First-principles data

DFT (r2SCAN) predicts that ThCo₂Sn₂ (space group P4/nmm) has an EFG V_zz (Th) of 10.4 ×10²¹ V/m², a η of the EFG at Th of 0.21, an unsigned quadrupole coupling constant (QCC) of Th of 779 MHz and a highest nuclear quadrupole resonance frequency of thorium of 232 MHz.
r²SCAN+U gives a (100) slab of AlWO₄ (space group Cmmm) (outermost layer O, subsurface AlWO₂, from the bulk band edges) an E_vac − E_VBM of 7.81 eV.
hybrid DFT (HSE06) predicts that LaTa₃O₉ (space group Pnma) has a calculated direct band gap of 4.34 eV, a calculated fundamental gap including spin–orbit effects of 4.31 eV and a calculated spin-orbit-corrected direct band-gap energy of 4.31 eV. As measured, LaTa3O9 (perovskite) has a band gap of 3.87 eV.
r²SCAN with spin–orbit coupling predicts that Cs₂VBr₅ (space group I4mm) has a V orbital moment for magnetization along the c axis of -0.023 Bohr magnetons and a m_L(V) with spins along the a direction of -0.033 Bohr magnetons.
r²SCAN shifted to the HSE06 gap gives LiAcPuO₆ (space group P312) a n_∞ of 2.22, a high-frequency dielectric constant of 4.92, an index of refraction at 589 nm of 2.44, a long-wavelength birefringence of 0.038, a birefringence (λ = 589 nm) of 0.126 and an optical absorption edge at 1 μm⁻¹ (direct transitions only) of 2.19 eV.
r²SCAN+rVV10 gives K₅InS₄ (space group Pbca) an atomic volume of 33.0 Å3/atom.
DFT (r2SCAN) gives ZrFeAs₂ (space group P4/nmm) a maximum spin moment within an atomic sphere of 2.83 Bohr magnetons.
DFT (r2SCAN) predicts that K₂GeO₂ (space group P1̄) has a K 3p PDOS per atom integrated over occupied states of 5.9, a band center ε_3p − E_VBM of occupied K states of -14.07 eV, a Ge 4s PDOS per atom integrated over occupied states of 1.2, a band center ε_4s − E_VBM of occupied Ge states of -5.92 eV, a Ge 4p PDOS per atom integrated over occupied states of 1.5 and a band center ε_4p − E_VBM of occupied Ge states of -3.16 eV.
DFT (r2SCAN) predicts that HfZr₂Ir₃ (space group Immm) has an interband imaginary permittivity ε″ at 3 eV of 17 and an interband imaginary permittivity ε″ at 5 eV of 16.
DFT (r2SCAN) predicts that Ba₂Pt₂In (space group C2/c) has an interband imaginary permittivity ε″ at 0.5 eV of 58, an interband imaginary permittivity ε″ at 0.75 eV of 42, an interband imaginary permittivity ε″ at 1 eV of 30, an interband imaginary permittivity ε″ at 1.25 eV of 24, an interband imaginary permittivity ε″ at 1.5 eV of 22 and an interband imaginary permittivity ε″ at 2 eV of 17.
hybrid DFT (HSE06) predicts that Be7CdSi8As4P12 (space group P1) has a calculated fundamental gap including spin–orbit effects of 1.52 eV, a D_calc of 3.14 g/cm^3 and an energy relative to competing phases of 37 meV atom⁻¹.
r²SCAN with spin–orbit coupling predicts that FeCrF6 (space group R-3) has a Cr orbital moment for magnetization along the c axis of -0.029 Bohr magnetons and a m_L(Cr) with spins along the a direction of -0.030 Bohr magnetons.
DFT (r2SCAN) gives double perovskite Sr₂MgWO₆ (space group I4/m) a ΔE_f of -3.02 eV atom⁻¹.
DFT (r2SCAN) gives Ba2Pt6GaGe (space group R-3m) a CIE L* of 76, a color coordinate a* of 4, a b* of -3 and a CIELAB chroma of 5.
r²SCAN with spin–orbit coupling predicts that Fe2Pt (space group Immm) has a m_L(Pt) with spins along the a direction of 0.098 Bohr magnetons.
r²SCAN+rVV10 shifted to the HSE06 gap gives Cu6TaNbTe8 (space group P-4m2) a n_∞ of 3.11, a high-frequency dielectric constant of 9.67, an index of refraction at 589 nm of 3.95, a long-wavelength birefringence of 0.000, a birefringence (λ = 589 nm) of 0.003 and an optical absorption edge at 1 μm⁻¹ (direct transitions only) of 2.14 eV.
r²SCAN+rVV10 gives In₂AlF₅ (space group C2/c) an E_above_hull of 42 meV atom⁻¹, a cohesive energy of 4.54 eV atom⁻¹ and a D_calc of 4.88 g/cm^3.
DFT (r2SCAN) gives CsCl-type MgTl a D(E_F) of 0.34 per eV per atom.
r²SCAN+D3 predicts that antifluorite Li2Se (space group Fm-3m) has an a of 5.921 Å. When Li2Se (Fm-3m) is measured, a = 6.005 Å (antifluorite).
DFT (r2SCAN) gives AgInSe₂ (space group Ama2) a ΔE_f of -0.49 eV atom⁻¹. Experiment gives AgInSe2 (I-42d) a formation enthalpy of -241.8 kJ/mol.
r²SCAN with HSE06 band edges gives Li substituting for Mg in Sr₃MgPtO₆ (space group R3̄c) (remark: further charges may be stable) a (1−/0) thermodynamic transition level above the valence band edge of 0.98 eV and a (1−/0) thermodynamic transition level below the conduction band edge of 3.51 eV.
DFT (r2SCAN) gives CdYAuGa (space group F-43m) a lowest optical phonon frequency at Γ (imaginary shown as negative) of 87.18 cm⁻¹.
r²SCAN+rVV10 predicts that R-3c TeO3(01-12) on Pna21 CdP2(010) has an ideal work of separation of 2.27 J m⁻², a shortest interfacial contact distance of 1.59 Å and an interface dipole potential step ΔV of 3.70 eV.
r²SCAN+U gives V₄(P₄O₁₃)(PO₄)(P₂O₇) (space group P1̄) an atomic volume of 12.6 Å3/atom.